Task: estimate the r2SCAN result for RbLiZnO₂ [I-4m2].
Answer: ΔE(VB1–VB2) 0.09 eV

Q: What does HSE06+SOC give for hole transport in MgCuP [Pnma]?
A: The thermopower S with 1e+18 carriers/cm³ at 300 K is 476 uV/K, the thermopower S with 1e+19 carriers/cm³ at 300 K is 280 uV/K, the thermopower S with 1e+20 carriers/cm³ at 300 K is 106 uV/K and the thermopower S with 1e+21 carriers/cm³ at 300 K is 27 uV/K.

Q: What does r2SCAN give for ZrRhCuSn [F-43m]?
A: The imaginary part of the dielectric constant due to interband transitions at 3 eV is 14 and the imaginary part of the dielectric constant due to interband transitions at 5 eV is 11.

Task: estimate the r2SCAN+SOC result for electrons in Mg2TiSnO6 [R3].
Answer: thermopower S with 1e+18 carriers/cm³ at 600 K -755 uV/K, thermopower S with 1e+19 carriers/cm³ at 600 K -557 uV/K, thermopower S with 1e+20 carriers/cm³ at 600 K -360 uV/K and thermopower S with 1e+21 carriers/cm³ at 600 K -170 uV/K

Task: estimate the r2SCAN result for the (10-11) surface of Sc₃ZrAl₈ [R3m] (top layer Sc, then 3 Al, Sc, Al and Zr).
Answer: work function Φ 3.78 eV

Q: What does HSE06 give for BaLiCuO₂ [Imma] (SL with (m, n) = (1, 1))?
A: The theoretical density is 4.898 g/cm3, the average nearest-neighbor distance ⟨d_NN⟩ is 1.984 angstrom, the a is 5.532 angstrom, the lattice parameter b is 5.814 angstrom, the c-axis lattice parameter is 10.11 angstrom and the mean interatomic distance between copper and its 2 nearest neighbouring atoms is 1.831 angstrom.

Q: What does r2SCAN+U give for K₃Mg₂MnF₉ [P-3m1]?
A: The electron mass m* in the basal (ab) plane is 0.54 mₑ and the electron effective mass along c is 0.55 mₑ.

Q: What does r2SCAN give for the (100) surface of Fe7Sn8 [P2/m] (ending in Sn over Fe and, on the other side, ending in Fe over Sn)?
A: The avg. surface energy γ_s is 0.94 J/m2 and the average of the principal surface stresses (mean of both faces, tension positive) is 1.0 N/m.

Q: What does r2SCAN give for BaAu₂F₈ [I-4]?
A: The theoretical density is 6.31 g/cm3, the energy above the convex hull of competing phases is -126 meV atom⁻¹ and the E_coh is 3.55 eV atom⁻¹.

Q: What does strained cells' stresses (r2SCAN+rVV10) give for BiScTe₃ [Pnma] (temperature: 600, bands: hse06, carriers: holes, doping: 19)?
A: The longitudinal modulus M passed to AMSET is 51 GPa.

Task: estimate the r2SCAN result for Li₃Mg₂PuO₆ [C2/m].
Answer: effective mass of holes in the b direction 8.9 mₑ, hole mass m_h at 14 degrees from [101] 8.9 mₑ and hole mass m_h at 15 degrees from [10−1] 40 mₑ

Q: What does r2SCAN give for Fe₈Be₈AlSi₇ [I4mm]?
A: The magnetization M is 0.00 Bohr magnetons per atom.

Q: What does r2SCAN give for TlSr₂RuO₆ [P2₁/c]?
A: The highest magnetic moment on any atom is 1.59 μ_B, the magnetization is 0.00 T and the energy gain of the FM state over the most stable alternative spin configuration is -6 meV per magnetic atom.

Q: What does r2SCAN give for Rb10Cu2Cd3Sn3Sb2 [Cmcm]?
A: The theoretical density is 4.01 g/cm3, the energy above the convex hull of competing phases is 38 meV atom⁻¹ and the E_coh is 1.98 eV atom⁻¹.

Q: What does HSE06 give for ThGeO₄ [I4₁/a]?
A: The computed band gap is 6.13 eV.

Q: What does r2SCAN give for PaMn2 [Fd-3m]?
A: The heat of formation is -0.02 eV atom⁻¹.